Simulation summary

Cs3Au3Bi2 (R-3m) / r2SCAN+rVV10 / volume of the unit cell (hexagonal axes, 24 atoms): 882.2 Å³ / volume per atom: 36.76 Å³
CuAg7 (C2/m) / EAM (force field) / unit cell volume: 263.6 Å³ / number of atoms in the cell: 16 / volume per atom: 16.47 Å³